First-principles data

1. NiTi2O6 in P42/mnm: hybrid DFT (HSE06) calculated bandgap 1.03 eV
2. monoclinic Pb2LaNbO6 in C2/m: evGW@r2SCAN (remark: doubtful: the k-mesh, or the interpolation on it, may be too coarse) calculated bandgap 2.82 eV